Calculated properties

| crystal | space group | system | functional | remark | result |
|---|---|---|---|---|---|
| monoclinic B6 F2 Li2 O9 | Cc | holes | HSE06 + spin-orbit coupling | The holes are so heavy that they may hop rather than move in bands, which the calculation assumes | S (600 K, doping 1e+18 cm⁻³) 769 μV/K; S (600 K, doping 1e+19 cm⁻³) 571 μV/K; S (600 K, doping 1e+20 cm⁻³) 372 μV/K; S (600 K, doping 1e+21 cm⁻³) 170 μV/K |
| tetragonal Ba3 O6 Sc2 | I4/mmm | holes | r2SCAN + spin-orbit coupling | - | S (600 K, doping 1e+18 cm⁻³) 692 μV/K; S (600 K, doping 1e+19 cm⁻³) 494 μV/K; S (600 K, doping 1e+20 cm⁻³) 300 μV/K; S (600 K, doping 1e+21 cm⁻³) 134 μV/K |
| trigonal F6 Sn1 Tl2 | P-3m1 | holes | HSE06 + spin-orbit coupling | - | S (600 K, doping 1e+18 cm⁻³) 866 μV/K; S (600 K, doping 1e+19 cm⁻³) 667 μV/K; S (600 K, doping 1e+20 cm⁻³) 469 μV/K; S (600 K, doping 1e+21 cm⁻³) 269 μV/K |
| tetragonal Ag2 Hg1 S4 Si1 | I-42m | holes | r2SCAN + spin-orbit coupling | The undoped crystal's own electrons and holes change the coefficient by 10 μV/K or more up to 10¹⁹ per cm³ at 900 K, and the second set's often at heavier doping and lower temperature too. Those values hang on the gap, and on giving electrons and holes the same relaxation time. r2SCAN usually makes a gap too narrow. HSE06 gives these bands a gap of 1.53 eV | S (600 K, doping 1e+18 cm⁻³) 668 μV/K; S (600 K, doping 1e+19 cm⁻³) 474 μV/K; S (600 K, doping 1e+20 cm⁻³) 278 μV/K; S (600 K, doping 1e+21 cm⁻³) 118 μV/K |
| CsBO2 | R-3c | holes | HSE06 + spin-orbit coupling | The holes are so heavy that they may hop rather than move in bands, which the calculation assumes | S (600 K, doping 1e+18 cm⁻³) 784 μV/K; S (600 K, doping 1e+19 cm⁻³) 586 μV/K; S (600 K, doping 1e+20 cm⁻³) 387 μV/K; S (600 K, doping 1e+21 cm⁻³) 182 μV/K |
| cubic Au1 Ba1 Ga1 | P2$_{1}$3 | holes | r2SCAN + spin-orbit coupling | The undoped crystal's own electrons and holes change the coefficient by 10 μV/K or more up to 10²¹ per cm³ at 300 K, up to 10²¹ at 600 K and up to 10²¹ at 900 K, and the second set's often at heavier doping and lower temperature too. Those values hang on the overlap, and on giving electrons and holes the same relaxation time. r2SCAN can close a real gap. HSE06 gives these bands no gap | S (600 K, doping 1e+18 cm⁻³) 24 μV/K; S (600 K, doping 1e+19 cm⁻³) 25 μV/K; S (600 K, doping 1e+20 cm⁻³) 26 μV/K; S (600 K, doping 1e+21 cm⁻³) 34 μV/K |
| Ta2PdS6 | C2/m | holes | r2SCAN + spin-orbit coupling | The undoped crystal's own electrons and holes change the coefficient by 10 μV/K or more up to 10²⁰ per cm³ at 300 K, up to 10²⁰ at 600 K and up to 10²⁰ at 900 K, and the second set's often at heavier doping and lower temperature too. Those values, of which some even have their sign reversed, hang on the overlap, and on giving electrons and holes the same relaxation time. r2SCAN can close a real gap. HSE06 gives these bands a gap of 0.32 eV | S (600 K, doping 1e+18 cm⁻³) -8 μV/K; S (600 K, doping 1e+20 cm⁻³) 31 μV/K; S (600 K, doping 1e+21 cm⁻³) 18 μV/K |
| orthorhombic C1 F1 La1 N2 | Cmcm | electrons | r2SCAN + spin-orbit coupling | - | S (600 K, doping 1e+18 cm⁻³) -580 μV/K; S (600 K, doping 1e+19 cm⁻³) -382 μV/K; S (600 K, doping 1e+20 cm⁻³) -195 μV/K; S (600 K, doping 1e+21 cm⁻³) -61 μV/K |
| monoclinic Hf1 Se3 | P2$_{1}$/m | holes | r2SCAN + spin-orbit coupling | The undoped crystal's own electrons and holes change the coefficient by 10 μV/K or more up to 10¹⁹ per cm³ at 600 K and up to 10²⁰ at 900 K, and the second set's often at heavier doping and lower temperature too. Those values, of which some even have their sign reversed, hang on the gap, and on giving electrons and holes the same relaxation time. r2SCAN usually makes a gap too narrow. HSE06 gives these bands a gap of 0.79 eV | S (600 K, doping 1e+18 cm⁻³) -134 μV/K; S (600 K, doping 1e+19 cm⁻³) 302 μV/K; S (600 K, doping 1e+20 cm⁻³) 214 μV/K; S (600 K, doping 1e+21 cm⁻³) 77 μV/K |
| monoclinic AlNbO$_{4}$ | - | holes | HSE06 + spin-orbit coupling | - | S (600 K, doping 1e+18 cm⁻³) 809 μV/K; S (600 K, doping 1e+19 cm⁻³) 611 μV/K; S (600 K, doping 1e+20 cm⁻³) 413 μV/K; S (600 K, doping 1e+21 cm⁻³) 220 μV/K |
| NaYS2 | R-3m | electrons | HSE06 + spin-orbit coupling | - | S (600 K, doping 1e+18 cm⁻³) -625 μV/K; S (600 K, doping 1e+19 cm⁻³) -427 μV/K; S (600 K, doping 1e+20 cm⁻³) -235 μV/K; S (600 K, doping 1e+21 cm⁻³) -83 μV/K |
| monoclinic Ag1 Ga4 In1 Te8 | C2 | electrons | HSE06 + spin-orbit coupling | - | S (600 K, doping 1e+18 cm⁻³) -427 μV/K; S (600 K, doping 1e+19 cm⁻³) -240 μV/K; S (600 K, doping 1e+20 cm⁻³) -96 μV/K |
| pyrochlore Tb$_{2}$Ti$_{2}$O$_{7}$ | - | holes | HSE06 hybrid DFT | - | S (600 K, doping 1e+18 cm⁻³) 779 μV/K; S (600 K, doping 1e+19 cm⁻³) 581 μV/K; S (600 K, doping 1e+20 cm⁻³) 383 μV/K; S (600 K, doping 1e+21 cm⁻³) 188 μV/K |
| orthorhombic CsAgCl$_{2}$ | - | holes | r2SCAN + spin-orbit coupling | - | S (600 K, doping 1e+18 cm⁻³) 739 μV/K; S (600 K, doping 1e+19 cm⁻³) 540 μV/K; S (600 K, doping 1e+20 cm⁻³) 342 μV/K; S (600 K, doping 1e+21 cm⁻³) 146 μV/K |
| monoclinic C$_{16}$H$_{16}$CdO$_{10}$S | C2 | electrons | r2SCAN + spin-orbit coupling | The electrons are so heavy that they may hop rather than move in bands, which the calculation assumes | S (600 K, doping 1e+18 cm⁻³) -740 μV/K; S (600 K, doping 1e+19 cm⁻³) -542 μV/K; S (600 K, doping 1e+20 cm⁻³) -342 μV/K; S (600 K, doping 1e+21 cm⁻³) -129 μV/K |
| C12H10Cl2HgN2O4 | P-1 | electrons | HSE06 + spin-orbit coupling | The electrons are so heavy that they may hop rather than move in bands, which the calculation assumes | S (600 K, doping 1e+18 cm⁻³) -722 μV/K; S (600 K, doping 1e+19 cm⁻³) -524 μV/K; S (600 K, doping 1e+20 cm⁻³) -326 μV/K; S (600 K, doping 1e+21 cm⁻³) -141 μV/K |
| triclinic Ba2 O10 P2 U1 | P-1 | electrons | HSE06 + spin-orbit coupling | The electrons are so heavy that they may hop rather than move in bands, which the calculation assumes | S (600 K, doping 1e+18 cm⁻³) -787 μV/K; S (600 K, doping 1e+19 cm⁻³) -588 μV/K; S (600 K, doping 1e+20 cm⁻³) -389 μV/K; S (600 K, doping 1e+21 cm⁻³) -184 μV/K |
| orthorhombic Cu1 Ge1 N1 O1 | Pmc2$_{1}$ | electrons | HSE06 + spin-orbit coupling | - | S (600 K, doping 1e+18 cm⁻³) -500 μV/K; S (600 K, doping 1e+19 cm⁻³) -305 μV/K; S (600 K, doping 1e+20 cm⁻³) -134 μV/K; S (600 K, doping 1e+21 cm⁻³) -70 μV/K |
| orthorhombic Ni1 P1 Ta1 | Pnma | electrons | r2SCAN + spin-orbit coupling | The undoped crystal's own electrons and holes change the coefficient by 10 μV/K or more up to 10²⁰ per cm³ at 300 K, up to 10²¹ at 600 K and up to 10²¹ at 900 K, and the second set's often at heavier doping and lower temperature too. Those values, of which some even have their sign reversed, hang on the overlap, and on giving electrons and holes the same relaxation time. r2SCAN can close a real gap. HSE06 gives these bands no gap | S (600 K, doping 1e+18 cm⁻³) 13 μV/K; S (600 K, doping 1e+19 cm⁻³) 12 μV/K; S (600 K, doping 1e+20 cm⁻³) 5 μV/K; S (600 K, doping 1e+21 cm⁻³) -52 μV/K |
| tetragonal Bi2 Cl1 Ho1 O4 | P4/mmm | electrons | HSE06 hybrid DFT | - | S (600 K, doping 1e+18 cm⁻³) -425 μV/K; S (600 K, doping 1e+19 cm⁻³) -233 μV/K; S (600 K, doping 1e+20 cm⁻³) -82 μV/K |
| monoclinic As2 Ca1 | P2$_{1}$/m | holes | r2SCAN + spin-orbit coupling | The undoped crystal's own electrons and holes change the coefficient by 10 μV/K or more up to 10¹⁹ per cm³ at 300 K, up to 10¹⁹ at 600 K and up to 10²⁰ at 900 K, and the second set's often at heavier doping and lower temperature too. Those values, of which some even have their sign reversed, hang on the overlap, and on giving electrons and holes the same relaxation time. r2SCAN can close a real gap | S (600 K, doping 1e+20 cm⁻³) 92 μV/K; S (600 K, doping 1e+21 cm⁻³) 65 μV/K |
| orthorhombic Ba2 O3 Pd1 | Immm | holes | r2SCAN + spin-orbit coupling | The undoped crystal's own electrons and holes change the coefficient by 10 μV/K or more up to 10¹⁸ per cm³ at 300 K, up to 10²⁰ at 600 K and up to 10²⁰ at 900 K, and the second set's often at heavier doping and lower temperature too. Those values, of which some even have their sign reversed, hang on the gap, and on giving electrons and holes the same relaxation time. r2SCAN usually makes a gap too narrow. HSE06 gives these bands a gap of 1.70 eV | S (600 K, doping 1e+18 cm⁻³) -238 μV/K; S (600 K, doping 1e+19 cm⁻³) -140 μV/K; S (600 K, doping 1e+20 cm⁻³) 256 μV/K; S (600 K, doping 1e+21 cm⁻³) 122 μV/K |
| marcasite-type FeP2 | Pnnm | electrons | r2SCAN + spin-orbit coupling | The undoped crystal's own electrons and holes change the coefficient by 10 μV/K or more up to 10¹⁸ per cm³ at 600 K and up to 10²⁰ at 900 K, and the second set's often at heavier doping and lower temperature too. Those values hang on the gap, and on giving electrons and holes the same relaxation time. r2SCAN usually makes a gap too narrow. HSE06 gives these bands a gap of 1.54 eV | S (600 K, doping 1e+18 cm⁻³) -443 μV/K; S (600 K, doping 1e+19 cm⁻³) -485 μV/K; S (600 K, doping 1e+20 cm⁻³) -296 μV/K; S (600 K, doping 1e+21 cm⁻³) -128 μV/K |
| La4Ti3O12 | R-3 | electrons | HSE06 + spin-orbit coupling | - | S (600 K, doping 1e+18 cm⁻³) -818 μV/K; S (600 K, doping 1e+19 cm⁻³) -620 μV/K; S (600 K, doping 1e+20 cm⁻³) -422 μV/K; S (600 K, doping 1e+21 cm⁻³) -229 μV/K |